First-principles data

Within HSE06+SOC, electron carriers in GeF2 in Pnma is found to have a highest power factor normalised by the relaxation time at 300 K of 8.9 ×10¹⁰ W/(m K² s), a highest power factor normalised by the relaxation time at 600 K of 24 ×10¹⁰ W/(m K² s) and a highest power factor normalised by the relaxation time at 900 K of 41 ×10¹⁰ W/(m K² s). Within r²SCAN+SOC, free holes in Rb2C6O4Br2·2H2O in P21/c (remark: The undoped crystal's own electrons and holes change the coefficient by 10 μV/K or more up to 10¹⁸ per cm³ at 900 K, and the second set's often at heavier doping and lower temperature too. Those values hang on the gap, and on giving electrons and holes the same relaxation time. r2SCAN usually makes a gap too narrow. HSE06 gives these bands a gap of 2.29 eV) is found to have a highest power factor normalised by the relaxation time at 300 K of 15 ×10¹⁰ W/(m K² s), a highest power factor normalised by the relaxation time at 600 K of 14 ×10¹⁰ W/(m K² s) and a highest power factor normalised by the relaxation time at 900 K of 11 ×10¹⁰ W/(m K² s). Within r²SCAN+SOC, free holes in GaCdSbS in R3m (remark: The undoped crystal's own electrons and holes change the coefficient by 10 μV/K or more up to 10¹⁸ per cm³ at 600 K and up to 10¹⁹ at 900 K, and the second set's often at heavier doping and lower temperature too. Those values hang on the gap, and on giving electrons and holes the same relaxation time. r2SCAN usually makes a gap too narrow. HSE06 gives these bands a gap of 0.68 eV) is found to have a largest ratio of power factor to scattering time at 600 K with a thermopower of at least 100 μV/K in magnitude of 9.3 ×10¹⁰ W/(m K² s) and a largest ratio of power factor to scattering time at 900 K with a thermopower of at least 100 μV/K in magnitude of 18 ×10¹⁰ W/(m K² s). Free holes in α-Li3N was studied in HSE06+SOC, where its highest power factor normalised by the relaxation time at 300 K equals 14 ×10¹⁰ W/(m K² s), its highest power factor normalised by the relaxation time at 600 K equals 41 ×10¹⁰ W/(m K² s) and its highest power factor normalised by the relaxation time at 900 K equals 70 ×10¹⁰ W/(m K² s). Holes in Tl2CdGeTe4 in I-42m was studied in r²SCAN+SOC (remark: The undoped crystal's own electrons and holes change the coefficient by 10 μV/K or more up to 10¹⁹ per cm³ at 600 K and up to 10¹⁹ at 900 K, and the second set's often at heavier doping and lower temperature too. Those values, of which some even have their sign reversed, hang on the gap, and on giving electrons and holes the same relaxation time. r2SCAN usually makes a gap too narrow. HSE06 gives these bands a gap of 0.59 eV), where its highest power factor normalised by the relaxation time at 300 K equals 3.9 ×10¹⁰ W/(m K² s), its highest power factor normalised by the relaxation time at 600 K equals 11 ×10¹⁰ W/(m K² s) and its highest power factor normalised by the relaxation time at 900 K equals 18 ×10¹⁰ W/(m K² s). Within r²SCAN+SOC, electron carriers in fluorite HfO2 is found to have a largest ratio of power factor to scattering time at 300 K with a thermopower of at least 100 μV/K in magnitude of 14 ×10¹⁰ W/(m K² s). Holes in Rb3Nb(O2)4 in I-42m was studied in r²SCAN+SOC (remark: The holes are so heavy that they may hop rather than move in bands, which the calculation assumes), where its highest power factor normalised by the relaxation time at 300 K equals 9.0 ×10¹⁰ W/(m K² s), its highest power factor normalised by the relaxation time at 600 K equals 8.5 ×10¹⁰ W/(m K² s) and its highest power factor normalised by the relaxation time at 900 K equals 7.2 ×10¹⁰ W/(m K² s). Free holes in AuYSrSe3 in P21/m was studied in r²SCAN+SOC (remark: The undoped crystal's own electrons and holes change the coefficient by 10 μV/K or more up to 10¹⁹ per cm³ at 600 K and up to 10¹⁹ at 900 K, and the second set's often at heavier doping and lower temperature too. Those values, of which some even have their sign reversed, hang on the gap, and on giving electrons and holes the same relaxation time. r2SCAN usually makes a gap too narrow. HSE06 gives these bands a gap of 0.91 eV), where its highest power factor normalised by the relaxation time at 300 K equals 7.2 ×10¹⁰ W/(m K² s), its highest power factor normalised by the relaxation time at 600 K equals 13 ×10¹⁰ W/(m K² s) and its highest power factor normalised by the relaxation time at 900 K equals 16 ×10¹⁰ W/(m K² s). Within HSE06+SOC, electrons in NaZr2(PO4)3 in R-3c (remark: The electrons are so heavy that they may hop rather than move in bands, which the calculation assumes) is found to have a highest power factor normalised by the relaxation time at 300 K of 4.5 ×10¹⁰ W/(m K² s), a highest power factor normalised by the relaxation time at 600 K of 5.0 ×10¹⁰ W/(m K² s) and a highest power factor normalised by the relaxation time at 900 K of 6.1 ×10¹⁰ W/(m K² s). Within HSE06+SOC, free holes in SrAsF7 in P-1 is found to have a highest power factor normalised by the relaxation time at 300 K of 12 ×10¹⁰ W/(m K² s), a highest power factor normalised by the relaxation time at 600 K of 12 ×10¹⁰ W/(m K² s) and a highest power factor normalised by the relaxation time at 900 K of 12 ×10¹⁰ W/(m K² s). Within HSE06+SOC, holes in NbRhGe in Pnma is found to have a highest power factor normalised by the relaxation time at 300 K of 1.6 ×10¹⁰ W/(m K² s), a highest power factor normalised by the relaxation time at 600 K of 4.9 ×10¹⁰ W/(m K² s) and a highest power factor normalised by the relaxation time at 900 K of 7.7 ×10¹⁰ W/(m K² s). Free holes in SnCdAsP in R3m was studied in r²SCAN+SOC (remark: The undoped crystal's own electrons and holes change the coefficient by 10 μV/K or more up to 10²⁰ per cm³ at 300 K, up to 10²⁰ at 600 K and up to 10²⁰ at 900 K, and the second set's often at heavier doping and lower temperature too. Those values, of which some even have their sign reversed, hang on the overlap, and on giving electrons and holes the same relaxation time. r2SCAN can close a real gap. HSE06 gives these bands a gap of 0.05 eV), where its highest power factor normalised by the relaxation time at 300 K equals 7.5 ×10¹⁰ W/(m K² s), its highest power factor normalised by the relaxation time at 600 K equals 21 ×10¹⁰ W/(m K² s) and its highest power factor normalised by the relaxation time at 900 K equals 33 ×10¹⁰ W/(m K² s).